Simulation summary

r2SCAN+rVV10 run on TiVSe2I2 [Imm2, no. 44] finished: opposite-spin valence band edge below the VBM = 0.78 eV, spin splitting between the conduction band edges = 0.34 eV
r2SCAN+rVV10 run on C14H16MnN2O6 [P2_1/c, no. 14] finished: opposite-spin valence band edge below the VBM = 2.21 eV, spin splitting between the conduction band edges = 0.13 eV